First-principles data

- Ba2BiBrCl6 (Imm2): r2SCAN+rVV10 V/N 29 Å3/atom
- Al2AsP (P-4m2): revPBE+D3(BJ) V/N 21 Å3/atom
- CsSnBr2Cl (Pmc21): r2SCAN+rVV10 mean effective mass m* of the heavier charge carrier 0.21 m_0
- ordered Sn0.5Si0.25Ge0.25 (P-4m2): PBE (remark: doubtful: it includes the strain energy of another functional's geometry) ΔE_mix vs. P-4m2 SiGe3 and P-4m2 Sn3Si 10.77 meV atom⁻¹